Simulation summary

Rb5ThO5 (space group C2/m); DFT-r2SCAN; calculated band gap with SOC: 0.00 eV
melt-quenched amorphous As18Sb24Te58; r2SCAN+rVV10 (remark: a learned potential made the glass); mass density (ρ): 5.705 g/cm³; elastic modulus (E): 20.4 GPa; mean coordination number: 2.64; mean nearest-neighbour bond distance: 2.807 Å; formation energy E_f: 0.0496 eV per atom
cubic GaN (110) on cubic YN (100); r2SCAN+rVV10; interfacial work of separation: 1.12 J/m²; minimum distance across the interface d_min: 2.06 Å; interface dipole Δ: 1.48 eV
BaMg4AgIn2 (space group R-3m); DFT-r2SCAN; 450 nm reflectance: 72 %; 550 nm reflectance: 72 %; 633 nm reflectance: 66 %; 650 nm reflectance: 65 %
monoclinic ZrO2, C substitutional on O, at (0.43, 0.17, 0.66) on a 4e lattice site; DFT-HSE06 (remark: further charges may be stable); ZPL energy for electron capture by the +4 charge state: 2.74 eV; Franck-Condon shift dFC for capture of an electron by a center of charge +4: 1.15 eV; average phonon energy for electron capture in charge state +4: 90 meV; lower-bound Huang-Rhys factor for capture of an electron by the defect with charge +4: 12.8; classical barrier for electron capture by multiphonon emission at a center of charge +4: 0.55 eV; free-to-bound emission peak (radiative electron capture, initial q = +4): 1.59 eV
tetragonal Ba2HfS4 (110)/rhombohedral YOF (01-12); r2SCAN+rVV10 with HSE06 band edges; valence band offset (film relative to the substrate): 2.73 eV; conduction band offset (film relative to the substrate): -2.30 eV
chalcopyrite CuTlSe2; HSEsol; calculated band gap Eg: 0.0 eV
TlSbTeO6 (space group P312, trigonal); MACE-MPA-0 (machine-learned potential); lowest zone-center optical phonon frequency (negative if imaginary): 43.34 cm-1
Sr2Co3 (space group P-3m1); r2SCAN+rVV10; volume per atom: 25 Å^3/atom
Mo16S31 (space group R3m, rhombohedral); r2SCAN+rVV10; E_form: -0.9 eV per atom
Fe5HfB2 (space group Immm, orthorhombic); DFT-r2SCAN; net spin moment: 1.4 μ_B/atom
Cu3SrBa2F14 (space group C2/c, monoclinic); DFT-r2SCAN; average Bader volume per Ba atom: 23.7 Å^3; average Bader volume per Sr atom: 15.8 Å^3; average Bader volume per Cu atom: 7.4 Å^3; average Bader volume per F atom: 13.3 Å^3